With Boltzmann equation in r2SCAN, we obtain for Y2BiIn3O9 (P63cm, hexagonal) (temperature: 300) an average lattice thermal conductivity at 300 K (r2SCAN) of 6.6 W/m·K, a lattice thermal conductivity along the least conductive direction at 300 K (BTE, r2SCAN) of 6.44 W/m·K, a lattice thermal conductivity anisotropy ratio κ_max/κ_min at 300 K (BTE, r2SCAN) of 1.04, a mode-averaged phonon linewidth normalized by frequency at 300 K with the r2SCAN meta-GGA of 2.4 % and a fraction of the phonon thermal conductivity carried by interband tunneling at 300 K (r2SCAN BTE) of 7 %.